First-principles data

Formula & Space group & Theory & Ca-site V_zz [×10²¹ V/m²] & (V_xx − V_yy)/V_zz at the Ca site & Magnitude of e²qQ/h at the Ca site [MHz] & Maximum calcium nuclear quadrupole resonance (NQR) frequency [MHz] & Cu-site V_zz [×10²¹ V/m²] & (V_xx − V_yy)/V_zz at the Cu site \\
\hline
CaCuF₅ & C2/c & DFT-r2SCAN & 1.83 & 0.90 & 1.81 & 0.353 & 6.96 & 0.90 \\